First-principles data

We ran r2SCAN+rVV10 on Rb2LiLuSb2 in Ibam and found that its a-axis hole effective mass is 0.54 m₀, its c-axis hole effective mass is 0.60 m₀ and its effective hole mass parallel to b is 9.9 m₀. We ran r2SCAN+rVV10 on titanium tetrachloride in P21/c and found that its B/G is 1.53, its compressional wave velocity is 2.65 km s⁻¹, its shear wave velocity is 1.57 km s⁻¹, its mean sound velocity vm is 1.74 km s⁻¹, its characteristic Debye temperature Θ is 169 K and its amorphous limit of the lattice thermal conductivity is 0.34 W/m·K. When Cu3TaSe2S2 in Cmm2 is calculated with r2SCAN meta-GGA (remark: signs depend on the cell's orientation), the ionic contribution to the clamped EO tensor element r51 is 0.07 pm/V, the ionic contribution to the clamped EO tensor element r13 is 0.17 pm/V, the ionic contribution to the clamped EO tensor element r23 is -0.10 pm/V, the ionic contribution to the clamped EO tensor element r33 is -0.02 pm/V and the ionic contribution to the clamped EO tensor element r42 is -0.15 pm/V. We ran HSE06 hybrid DFT on ordered Sr0.5Ca0.5La2InN in I4/mmm and found that its cell volume per atom is 27 A^3/atom. When Al3Lu on SiO2 is calculated with r2SCAN with HSE06 band edges (remark: a learned potential made the glass; doubtful), the Schottky barrier height for holes is 5.495 eV. When the Al0.1875Ga0.8125As0.8125P0.1875–AlAs heterointerface on GaAs(001) is calculated with HSE06+SOC, the ΔEc (second layer relative to the first layer) is -0.129 eV, the ΔEv (first layer relative to the second layer) is 0.417 eV, the calculated band gap of the first layer is 1.68 eV and the calculated band gap of the second layer is 1.97 eV. When a neutral vacancy on the Zr sublattice in Zr13Pd11Cu2Pb13 in R3 (under zirconium-rich conditions) is calculated with r2SCAN meta-GGA, the defect formation energy is -0.2 eV. When ZnGa4 in P4/mmm is calculated with r2SCAN meta-GGA, the Zn 3d partial density of states at the Fermi level per eV per Zn atom is 0.018, the Ga 4s partial density of states at the Fermi level per eV per Ga atom is 0.072 and the Ga 4p partial density of states at the Fermi level per eV per Ga atom is 0.38. We ran r2SCAN+rVV10 on Fr2ZnSe2 in Ibam and found that its electric field gradient Vzz at Fr is -11.1 ×10²¹ V/m², its EFG asymmetry (Fr) is 0.53, its electric field gradient Vzz at Zn is -1.56 ×10²¹ V/m², its EFG asymmetry (Zn) is 0.45, its magnitude of e²qQ/h at the Zn site is 4.61 MHz and its highest NQR transition frequency for Zn is 1.33 MHz. When a randomly substituted solid solution of Y0.892Sc0.108N in Fm-3m is calculated with HSE06 hybrid DFT, the calculated band gap including spin-orbit coupling is 1.07 eV, the calculated Eg^dir is 1.59 eV and the calculated band-gap bowing is -0.12 eV. We ran SevenNet-0 (machine-learned potential) on In6P4SbAs in Cm (-1.5% biaxial strain in the (010) plane) and found that its lowest zone-centre optic mode frequency (negative when imaginary) is 38.67 cm⁻¹. When Ba2AgAu4Ge3 in P-4m2 is calculated with r2SCAN meta-GGA, the Ba 5d partial density of states at the Fermi level per eV per Ba atom is 0.45, the Ag 4d partial density of states at the Fermi level per eV per Ag atom is 0.042, the Au 5d partial density of states at the Fermi level per eV per Au atom is 0.13, the Ge 4s partial density of states at the Fermi level per eV per Ge atom is 0.051 and the Ge 4p partial density of states at the Fermi level per eV per Ge atom is 0.62. We ran r2SCAN+rVV10 on hexagonal Pr (0001) grown on cubic CeO2 (111) (remark: this method failed a lab check: work of separation) and found that its interfacial work of separation is 2.76 J m-2. When ordered Mg0.2Cd0.8O in I4/m (-2% (100) biaxial strain) is calculated with HSE06 hybrid DFT, the lowest zone-centre optic mode frequency (negative when imaginary) is 100.2 cm⁻¹. When Na3PO2S2 in Pbca is calculated with r2SCAN meta-GGA, the c-axis hole effective mass is 6.6 m₀, the a-axis hole effective mass is 9.3 m₀ and the effective hole mass parallel to b is 29 m₀. When CsTl2F7 in Cmmm is calculated with r2SCAN meta-GGA, the shear modulus μ is 25.1 GPa, the Young's modulus (Y) is 66.6 GPa, the Poisson's ratio (μ) is 0.33, the theoretical density is 6.44 g/cm^3, the B is 62.4 GPa and the universal anisotropy index A^U is 1.8. We ran AFQMC on cohesion (against r2SCAN) on B2AsP in I-42d and found that its ΔE_coh (AFQMC − DFT) is -0.02 eV/atom. When K2HgNp3O12 in C2/m is calculated with r2SCAN meta-GGA, the total spin mag. moment incl. SO coupling is 0.95 μB per formula unit. We ran r2SCAN meta-GGA on Ca4Co in Pm-3m and found that its lowest zone-centre optic mode frequency (negative when imaginary) is 73.83 cm⁻¹. When KLaGeSe4 in P21 is calculated with r2SCAN+rVV10 shifted to the HSE06 gap, the calculated optical absorption onset relative to Eg is 0.22 eV, the threshold energy for direct absorption of 10 per micrometer is 3.44 eV, the direct absorption coefficient at 589 nm is 0.00 per μm and the photovoltaic efficiency limit of a 0.5 μm film from direct optical transitions is 8.1 %. When ScZrMn4 in F-43m is calculated with r2SCAN meta-GGA (remark: metallic, and in good metals electrons carry most of the heat), the B/G is 0.97, the compressional wave velocity is 5.41 km s⁻¹, the shear wave velocity is 3.57 km s⁻¹, the mean sound velocity vm is 3.90 km s⁻¹, the characteristic Debye temperature Θ is 457 K and the amorphous limit of the lattice thermal conductivity is 1.1 W/m·K. When Si-Mg-O-N glass (cation ratio Si:Mg = 71:29, N/(N+O) = 0.66) is calculated with r2SCAN+rVV10 (remark: a learned potential made the glass), the vibrational specific heat (harmonic, T = 500 K) is 0.991 J/g·K and the vibrational specific heat (harmonic, T = 600 K) is 1.05 J/g·K. When C28H24O4S4 in P-1 is calculated with r2SCAN+rVV10, the energy spacing of the two uppermost valence bands is 0.05 eV. When Y2RuO6 in C2/c is calculated with PET-OMat, harmonic, on a structure that the potential relaxed and DFT didn't, the wavenumber of the lowest-lying q = 0 optical phonon computed with an ML potential (negative for an unstable mode) is 86 cm⁻¹, the maximum phonon frequency at Γ from a machine-learned interatomic potential (no NAC) is 799 cm⁻¹, the lowest cell-doubling zone-boundary phonon frequency (MLIP, imaginary modes shown as negative) is 45 cm⁻¹, the MLIP minimum phonon frequency ω_min (negative if imaginary, otherwise 0) is 0 cm⁻¹, the upper limit of the phonon spectrum predicted by an ML potential is 799 cm⁻¹ and the ⟨ωph⟩ (ML potential) is 331 cm⁻¹. We ran r2SCAN+U shifted to the HSE06 gap on MnFeV4O12 in C2 and found that its calculated optical absorption onset relative to Eg is 0.14 eV, its threshold energy for direct absorption of 10 per micrometer is 2.66 eV, its direct absorption coefficient at 589 nm is 4.7 per μm and its photovoltaic efficiency limit of a 0.5 μm film from direct optical transitions is 21.1 %. We ran DFT-LDA on NbWSiC3 in P3m1 and found that its heat of formation is 0.2 eV/atom. When Ti4AlGe6Si in I-4m2 is calculated with r2SCAN meta-GGA, the free-carrier plasma frequency is 2.30 eV, the RMS Fermi velocity is 3.75 ×10⁵ m/s, the interconnect figure of merit ρλ is 36.5 ×10⁻¹⁶ Ω m², the plasma frequency along the direction where it is lowest is 1.35 eV, the highest plasma frequency ωp in any direction is 2.66 eV and the best-axis ρλ is 27.5 ×10⁻¹⁶ Ω m². We ran PBE0 on the C–Ge complex (C_{N}–Ge_{Si}) in β-silicon nitride and found that its binding energy of the complex for C_{N}[+] + Ge_{Si}[0] -> (C_{N}–Ge_{Si})[+] (positive if bound) is 0.30 eV, its binding energy of the complex for C_{N}[0] + Ge_{Si}[0] -> (C_{N}–Ge_{Si})[0] (positive if bound) is 0.22 eV and its binding energy of the complex for C_{N}[-] + Ge_{Si}[0] -> (C_{N}–Ge_{Si})[-] (positive if bound) is 0.23 eV. When Ti2SnN in P63/mmc (+1% biaxial strain in the (0001) plane) is calculated with N12, the cell volume per atom is 14 A^3/atom. When Rb4SrU3O12 in Im-3m is calculated with r2SCAN shifted to the HSE06 gap+SOC, the threshold energy for direct absorption of 10 per micrometer is 4.14 eV, the direct absorption coefficient at 589 nm is 0.00 per μm and the photovoltaic efficiency limit of a 0.5 μm film from direct optical transitions is 1.2 %. We ran r2SCAN+rVV10 on KAl2(PO4)2F·4H2O in Pba2 and found that its ferroelectric switching barrier (upper bound) is 567 meV per atom, its upper bound on the polar well depth is 147 meV per atom, its upper bound on the ideal switching field is 410 MV/cm and its energy difference ΔE (non-polar reference minus polar structure) is 147 meV per atom. We ran r2SCAN meta-GGA on CaMg3Sn2 in C2/m and found that its ħω_p (intraband, unscreened) is 2.35 eV, its minimum Drude plasma frequency over polarization directions is 1.90 eV, its position of the lowest plasmon resonance is 11.95 eV, its αs (opaque sample) is 45 %, its visible light transmittance of a 10 nm film is 15 % and its width of the photon-energy range with hyperbolic dispersion is 0.00 eV.